At the r2SCAN+rVV10 level, orthorhombic RbPSeS₂ (space group Immm) shows a F_vib(50 K) of 37 meV/atom, a F_vib(100 K) of 31 meV/atom, a F_vib(200 K) of 8 meV/atom, a F_vib(298 K) of -25 meV/atom, a F_vib(600 K) of -166 meV/atom and a F_vib(1000 K) of -412 meV/atom. According to r2SCAN with HSE06 band edges, the V_Mo defect in tetragonal Sr₂MgMoO₆ (optimal growth conditions for forming the defect) (remark: further charges may be stable) has an E_form at the VBM (q = +4) of 1.53 eV, an E_form at the VBM (q = +3) of 1.98 eV, an E_form at the VBM (q = +2) of 3.34 eV, an E_form at the VBM (q = +1) of 5.37 eV, an E_form at the VBM (q = 0) of 7.52 eV and an E_form at the VBM (q = -1) of 9.39 eV. According to r2SCAN+rVV10 shifted to the HSE06 gap, trigonal BaSn₂Te₃ (space group P3̄m1) has a RI at 589 nm (polarization ⊥ c) of 5.83 and a refractive index along the c axis at 589 nm of 5.07. According to MACE-MPA-0 (machine-learned potential), rhombohedral CsBaN₃O₆ (space group R3) (remark: without LO-TO splitting) has a maximum zone-center phonon frequency (no LO-TO splitting) of 1299 cm-1. At the strained cells' levels (r2SCAN, without spin-orbit coupling) level, chalcopyrite MgGeP₂ shows a deformation potential constant for holes of 2.2 eV. According to r2SCAN+rVV10, monoclinic In₂Hf₃Se₆ (space group C2/m) has a real part ε_1 of the complex permittivity for 633 nm light of 10 and an imaginary permittivity ε″ at 633 nm of 3.7. According to r2SCAN+SOC, rhombohedral Hg₅Te₄Se (space group R3m) (remark: The undoped crystal's own electrons and holes change the coefficient by 10 μV/K or more up to 10¹⁹ per cm³ at 300 K, up to 10²⁰ at 600 K and up to 10²⁰ at 900 K, and the second set's often at heavier doping and lower temperature too. Those values, of which some even have their sign reversed, hang on the overlap, and on giving electrons and holes the same relaxation time. r2SCAN can close a real gap. HSE06 gives these bands no gap) has an intrinsic thermopower at 600 K of -24 μV/K and an intrinsic thermopower at 900 K of -20 μV/K. According to r2SCAN meta-GGA, orthorhombic HfPdAg (space group Cmcm) has an elastic tensor component C11 of 282 GPa, an elastic tensor component C12 of 111 GPa, an elastic tensor component C13 of 64.6 GPa, an elastic tensor component C22 of 252 GPa, an elastic tensor component C23 of 106 GPa and an elastic tensor component C33 of 289 GPa. According to r2SCAN meta-GGA, orthorhombic Y₂ScCuAl₃Ge₂ (space group Amm2) has an electric field gradient (EFG) V_zz at copper nuclei of -1.65 ×10²¹ V/m², an EFG asymmetry parameter η at the Cu site of 0.51, a magnitude of the Cu quadrupole coupling constant of 8.79 MHz, a Cu NQR frequency ν_NQR (highest line) of 4.59 MHz, an electric field gradient (EFG) V_zz at germanium nuclei of -8.95 ×10²¹ V/m² and an EFG asymmetry parameter η at the Ge site of 0.26. At the r2SCAN+U level, Cu3B7O12 (space group F-43c) shows a net magnetic moment μ of 0.00 μ_B/atom. According to r2SCAN meta-GGA, monoclinic La₈RuAl₂ (space group C2/m) has a heat of formation of -0.25 eV/atom. At the r2SCAN+U level, tetragonal Mg₆ZnCrO₈ (space group P4/mmm) shows a density of states at the Fermi level of 0.057 per eV per atom.